Simulation summary

Compound, Theory, Result
SiO2(101) (I-42d)/zircon-type ZrSiO4(110) stack, r2SCAN+rVV10, shortest nearest-neighbor distance across the interface 1.66 Å
α-Co2Si(100)/monoclinic Zn3Mo2O9(10-2) stack, r2SCAN+rVV10, shortest nearest-neighbor distance across the interface 1.86 Å; interfacial dipole shift -1.00 eV
orthorhombic Cu3Ge(001)/rhombohedral Fe2O3(0001) stack, r2SCAN+rVV10, shortest nearest-neighbor distance across the interface 2.08 Å; interfacial dipole shift 1.15 eV
hexagonal Tc(0001)/orthorhombic Si2N2O(110) stack, r2SCAN+rVV10, shortest nearest-neighbor distance across the interface 2.21 Å; interfacial dipole shift -0.03 eV
hexagonal NbAu2(10-10)/monoclinic SrAl4O7(100) stack, r2SCAN+rVV10, shortest nearest-neighbor distance across the interface 2.03 Å; interfacial dipole shift 2.37 eV
tetragonal NbP(103)/tetragonal Cu2ZnGeSe4(101) stack, r2SCAN+rVV10, shortest nearest-neighbor distance across the interface 2.30 Å; interfacial dipole shift -0.27 eV
Fm-3m Ag(100) on F-43m Li2AgSb(100), r2SCAN+rVV10, shortest nearest-neighbor distance across the interface 2.60 Å; interfacial dipole shift 1.06 eV
Cmcm YSi(111) on Fddd Ag2SO4(011), r2SCAN+rVV10, shortest nearest-neighbor distance across the interface 2.29 Å; interfacial dipole shift -0.664 eV
tetragonal MoSi2(001)/monoclinic SrSiO3(11-1) stack, r2SCAN+rVV10, shortest nearest-neighbor distance across the interface 1.73 Å; interfacial dipole shift 1.50 eV
"cubic Ir(111)/trigonal SrMg2N2(10-11) stack, coincidence cell 3", r2SCAN+rVV10, shortest nearest-neighbor distance across the interface 1.93 Å; interfacial dipole shift 3.09 eV
α-Co2Si(001)/monoclinic Al2O3(100) stack, r2SCAN+rVV10, shortest nearest-neighbor distance across the interface 2.12 Å; interfacial dipole shift 0.61 eV
I4/mcm Ta2Ni(211) on I4/mmm Ba2PbO4(001), r2SCAN+rVV10, shortest nearest-neighbor distance across the interface 1.87 Å; interfacial dipole shift 2.17 eV
Pm-3m YPt3(100) on R3m InSe(0001), r2SCAN+rVV10, shortest nearest-neighbor distance across the interface 2.43 Å; interfacial dipole shift -0.992 eV
cubic NbN(100)/β-ThCl4(001) stack, r2SCAN+rVV10, shortest nearest-neighbor distance across the interface 2.23 Å; interfacial dipole shift -0.543 eV
orthorhombic RuB2(110)/tetragonal PbTiO3(100) stack, r2SCAN+rVV10, shortest nearest-neighbor distance across the interface 1.40 Å; interfacial dipole shift 1.51 eV
Fm-3m SnF3(100) on Fd-3m Si(100), r2SCAN+rVV10, shortest nearest-neighbor distance across the interface 1.65 Å
cubic SrTiO3(100)/tetragonal WO3(001) stack, r2SCAN+rVV10, shortest nearest-neighbor distance across the interface 2.74 Å
P-62m TaN(11-20) on R-3m MgCN2(11-20), r2SCAN+rVV10, shortest nearest-neighbor distance across the interface 2.14 Å
tetragonal TiAl3(101)/rhombohedral GeTe(11-20) stack, r2SCAN+rVV10, shortest nearest-neighbor distance across the interface 2.46 Å; interfacial dipole shift 0.0414 eV
I4/mmm WSi2(001) on Pa-3 MgSe2(100), r2SCAN+rVV10, shortest nearest-neighbor distance across the interface 2.40 Å; interfacial dipole shift 0.08 eV
L21 Co2MnGe(100)/PbFCl-type LaSF(001) stack, r2SCAN+rVV10, shortest nearest-neighbor distance across the interface 2.31 Å; interfacial dipole shift -0.28 eV
"hexagonal Ti(0001)/cubic SrS(100) stack, coincidence cell 2", r2SCAN+rVV10, shortest nearest-neighbor distance across the interface 2.55 Å; interfacial dipole shift 2.77 eV
cubic LaMg2(100)/orthorhombic SiS2(010) stack, r2SCAN+rVV10, shortest nearest-neighbor distance across the interface 2.50 Å; interfacial dipole shift -0.171 eV
Pnma PtSi(101) on Fm-3m PbS(111), r2SCAN+rVV10, shortest nearest-neighbor distance across the interface 2.43 Å